Q: What does r²SCAN give for Ba7SrPb6Ti2O24 [#146] (remark: no self-trapped carrier was found)?
A: The energy gain on self-trapping of an excess electron is 0.00 eV.

Task: estimate the r²SCAN result for BeWO4 [F-43m].
Answer: energy gain on self-trapping of an excess electron 0.92 eV, energy of the self-trapped electron level below the conduction band edge 2.37 eV and depth of the self-trapped electron level on W 2.37 eV

Q: What does r²SCAN give for Ta3O6N [#8] (remark: no self-trapped carrier was found)?
A: The energy gain on self-trapping of an excess electron is 0.00 eV and the electron self-trapping energy at a metal or metalloid site is 0.00 eV.

Task: estimate the r²SCAN result for orthorhombic NaTaO3 [Pnma] (remark: no self-trapped carrier was found).
Answer: energy gain on self-trapping of an excess electron 0.00 eV

Q: What does r2SCAN+rVV10 give for V2O5 (vanadium oxide) [#75]?
A: The energy gain on self-trapping of an excess electron is 0.11 eV and the energy of the self-trapped electron level below the conduction band edge is 0.81 eV.

Q: What does r²SCAN give for Ca2LaTaO6 (calcium lanthanum tantalum oxide) [#7]?
A: The energy gain on self-trapping of an excess electron is 0.62 eV, the energy of the self-trapped electron level below the conduction band edge is 1.71 eV and the depth of the self-trapped electron level on Ta is 1.71 eV.